First-principles data

Formula, Symmetry, System, Functional, Remark, Result
HoTiSi, P4/nmm, -, r2SCAN, -, Vzz(Ti) -0.92 ×10²¹ V/m²; titanium electric field gradient (EFG) asymmetry parameter 0.00; Ti quadrupolar coupling constant CQ (absolute value) 5.47 MHz; maximum titanium nuclear quadrupole resonance (NQR) frequency 1.17 MHz; Vzz(Si) 0.38 ×10²¹ V/m²; silicon electric field gradient (EFG) asymmetry parameter 0.00
monoclinic XeF₄(102̄) on cubic GaN(110), -, -, r2SCAN+rVV10, -, work of separation W_sep 2.31 J m-2; shortest distance across the interface 1.47 angstrom; interface dipole potential step ΔV 2.12 eV
AlPt₃Y₃, #63, -, r2SCAN, -, absorptive part of the interband relative permittivity at 0.5 eV 80; absorptive part of the interband relative permittivity at 0.75 eV 68; absorptive part of the interband relative permittivity at 1 eV 40; absorptive part of the interband relative permittivity at 1.25 eV 26; absorptive part of the interband relative permittivity at 1.5 eV 20; absorptive part of the interband relative permittivity at 2 eV 15
CoDy₂Ge₂(201̄) surface, #12, "outermost layer Dy, subsurface DyGe", r2SCAN, -, "surface relaxation Δz of the outer Dy atoms (relative to the slab center, outward positive) -0.14 angstrom"
MoO₆PaZr, #163, -, HSE06, -, calculated energy gap 2.98 eV
CoMn₄Te₆, #148, -, PBEsol, -, ΔEf -0.08 eV atom⁻¹
Ac₃BiO, #221, -, r2SCAN+rVV10, -, incompressibility 62 GPa
m-HfO₂, -, N in an interstitial position, r2SCAN with HSE06 band edges, further charges may be stable, ZPL energy for electron capture by the 0 charge state 3.25 eV; reorganization energy for electron capture by the q = 0 defect 1.36 eV; average phonon energy for electron capture in charge state 0 68 meV; lower limit on the Huang–Rhys factor for electron capture by a center of charge 0 20.1; classical activation energy for non-radiative electron capture by a centre of charge 0 0.65 eV; peak emission energy Eem for electron capture at charge 0 (if radiative) 1.89 eV